DFT results

At the DFT-r2SCAN level, Fe₆Mn₂Ta (space group Cmc2₁) shows a cell volume per atom of 13.0 Å³ per atom.
According to r2SCAN+rVV10 with HSE06 band edges, Na on Mg's site in Na14Mg2Te9 (space group P-3) (remark: further charges may be stable) has a ZPL (e⁻ capture at q = 0) of 2.04 eV, a relaxation energy for electron capture in charge state 0 of 0.48 eV, an average phonon energy ⟨ħω⟩ for electron trapping at a defect of charge 0 of 20 meV, a lower limit of the Huang-Rhys parameter for electron capture at q = 0 of 23.8, a classical barrier for nonradiative electron capture in the 0 charge state of 1.25 eV and a vertical emission energy for radiative electron capture by the 0 state of 1.56 eV.
At the DFT-r2SCAN level, Zn₂Sc₅Sb (space group I4/mcm) shows a magnetization M of 0.00 μB per atom.
According to DFT-r2SCAN, SrAc2H8 (space group Immm) has a calculated smallest direct band-gap energy Eg,dir of 3.11 eV and a calculated band gap including spin-orbit coupling of 2.02 eV.
At the HSE06+BSE level, Ga₂RbCsS₄ (space group C2) shows a binding energy of the first direct exciton of 0.722 eV and a 589 nm refractive index with excitonic contributions included of 2.142.
At the DFT-r2SCAN level, GaNbZrC (space group P6̄m2) shows a modulus of rigidity (G) of 99.1 GPa, a Young's modulus E of 247 GPa, a transverse contraction ratio of 0.25, a density of 7.09 g/cm3, a bulk modulus (K) of 163 GPa and an elastic anisotropy index Aᵁ of 0.12.
At the vdW-DF3-opt2 level, ZrCaN₂ (space group R3̄m) shows a heat of formation of -1.78 eV/atom.
According to rev-vdW-DF2, Bi₂PbTe₂Se₂ (space group P2/m) (remark: doubtful: the gap is so narrow that the bands may be inverted) has a directional harmonic mean hole mass ⟨1/mh*⟩⁻¹ of 0.136 m0.
According to DFT-r2SCAN, Cu substituting for Co in Sr2CoGe2O7 (space group P-421m) (1 in 4) has a net spin magnetic moment per cell of 10 μ_B and a largest local magnetic moment (spin contribution) of 2.571 μ_B.
According to DFT-r2SCAN, O at the N position (next to 1 Hf and 5 Ti) in Ti₅Zr₂HfN₄ (space group Pmm2) (1 in 12) has a lattice parameter a of 3.132 angstrom, a lattice parameter b of 7.391 angstrom, a c lattice constant of 7.118 angstrom, a ⟨dNN⟩ (dopant site, 6-fold coordination) of 2.175 angstrom and a ΔV_atom/V_atom of -0.028 %.
According to DFT-r2SCAN, RhZnCuO₄ (space group Imma) (at 300 K) has a 50% thermal conductivity accumulation frequency at 100 nm grain size of 92 1/cm and a 90% thermal conductivity accumulation frequency at 100 nm grain size of 221 1/cm.
At the DFT-r2SCAN level, Hf₃GaN₂ (space group P6₃/mmc) shows a bandwidth of hyperbolic dispersion of 0.00 eV, a C* value in CIELAB colour space of 6, a L* of 83, a CIELAB a* of -5, a b* color value (+ yellow, − blue) of 4 and a minimum ħω_p over polarizations of 2.99 eV.
At the DFT-r2SCAN level, CoHf₆Si₂ (space group P6̄2m) shows a plasma energy ħω_p of 3.71 eV, a Fermi velocity vF (rms) of 3.39 ×10⁵ m/s, an electrical resistivity times electron MFP of 12.7 ×10⁻¹⁶ Ω m², a ħω_p,min of 2.45 eV, a max. plasma freq. of 5.41 eV and a product of resistivity and electron mean free path along the most favourable axis of 6.13 ×10⁻¹⁶ Ω m².
At the DFT-r2SCAN level, Ir₂MoMg (space group P4/mmm) shows an elastic stiffness constant C11 of 435 GPa, an elastic stiffness constant C12 of 87.4 GPa, an elastic stiffness constant C13 of 151 GPa, an elastic stiffness constant C33 of 257 GPa, an elastic stiffness constant C44 of 151 GPa and an elastic stiffness constant C66 of 108 GPa.
According to DFT-r2SCAN, Zn₃CuBa₂ (space group Fmmm) has a bandwidth of hyperbolic dispersion of 0.00 eV and a mean interband ε″ (800–2500 nm) of 36.
According to DFT-r2SCAN, AlGa₂As₃ (space group P3m1) (remark: doubtful: two programs disagree under PBEsol) has a lattice thermal conductivity parallel to c (300 K) of 31.50 W/mK.
According to r2SCAN with HSE06 band edges, a Sb-site vacancy in Nb₃Sb₂Te₅ (space group I4̄3m) has a spectral width of the emission at T = 300 K (e⁻ capture, initial q = +1) of 0.16 eV.
According to r2SCAN+rVV10, ScHo₂K₃Te₆ (space group C2/m) (remark: 4f levels left out) has a ΔE_hull of 4 meV atom⁻¹, a density of 5.17 g/cm3 and an energy of formation including the spin-orbit interaction of -1.576 eV/atom.
According to r2SCAN+rVV10, ZrBaAs₂ (space group R3̄m) has a barium electric field gradient (Vzz) of -7.74 ×10²¹ V/m², an asymmetry parameter η of the Ba EFG tensor of 0.00, an unsigned quadrupole coupling constant (QCC) of Ba of 44.2 MHz, a highest ν_NQR(Ba) of 22.1 MHz, a zirconium electric field gradient (Vzz) of -1.54 ×10²¹ V/m² and an asymmetry parameter η of the Zr EFG tensor of 0.00.
According to DFT-r2SCAN, amorphous MoTiAlNb (atomic ratio Mo:Ti:Al:Nb = 58:16:14:12) (remark: a learned potential made the glass; some cells are partly ordered) has a density of 7.95 g/cm3.
According to r2SCAN+rVV10 with HSE06 band edges, orthorhombic SnS (100) on an orthorhombic GeSe (100) substrate has a valence band offset Ev(SnS) − Ev(GeSe) of 0.176 eV and a conduction band offset Ec(SnS) − Ec(GeSe) of 0.0735 eV.
At the DFT-r2SCAN level, VNi₂S₄ (space group Imma) shows a vanadium electric field gradient (Vzz) of -3.08 ×10²¹ V/m², an asymmetry parameter η of the V EFG tensor of 0.88, an unsigned quadrupole coupling constant (QCC) of V of 3.87 MHz and a highest ν_NQR(V) of 0.760 MHz.
At the r2SCAN+rVV10 level, monoclinic ZrS₃ (001) deposited on orthorhombic Zn₂PN₃ (100) shows a work of separation (WoS) of 0.474 J/m2, a shortest nearest-neighbour distance across the interface of 2.70 angstrom and an interfacial dipole shift of -0.528 eV.
According to DFT-r2SCAN, Zr₆SiTe₂ (space group P6̄2m) has an average Bader volume per Zr atom of 18.1 Å3, an average Bader volume per Si atom of 24.1 Å3 and an average Bader volume per Te atom of 30.7 Å3.
At the Meep, on r2SCAN with the gap of HSE06 level, Sr6YGa(BO3)6 (space group R-3) shows an ER of the wire-grid polarizer (WGP) at 193 nm of -0.1 dB and a TM transmittance of the wire-grid polarizer at 193 nm of 96 %.
At the r2SCAN with HSE06 band edges level, a K-site vacancy in VK₃O₃S (space group P2₁/m) (site 2e at 0.72 0.25 0.22) (remark: further charges may be stable) shows an acceptor ionization energy (0/-) of 1.12 eV and a charge-state transition level (0/-) under the CBM of 3.21 eV.
According to DFT-HSE06, GaAl₃Se₆ (space group Cm) has a shortest Se–neighbor distance in the first coordination shell of 2.339 angstrom and a longest Se–X distance (X = first-shell neighbor) of 2.475 angstrom.
According to DFT-PBEsol, SnSrBa (space group F4̄3m) has a calculated minimum vertical band gap of 0.239 eV.
At the DFT-PBEsol level, CuAgSr₂O₄ (space group C2/m) shows a calculated minimum vertical band gap of 0.703 eV.
According to HSE06 + SOC, Ga₂InSb₃ (space group Cc) has a lowest principal conductivity over scattering time at 300 K without doping of 0.00032 ×10¹⁸ per Ω m s, a lowest principal conductivity over scattering time at 600 K without doping of 0.043 ×10¹⁸ per Ω m s and a lowest principal conductivity over scattering time at 900 K without doping of 0.27 ×10¹⁸ per Ω m s.
According to PET-OMat-S+D3(BJ) (machine-learned potential), VNb₂TaO₁₀ (space group Cm) (at 8 GPa) has a cell volume per atom of 12.1 Å³ per atom.
According to WC, Fe₂ZrSi₂ (space group I4/mmm) has a near-Fermi-level density of states (DOS, window half-width ≈ 0.2 eV) of 0.757 states/eV per atom.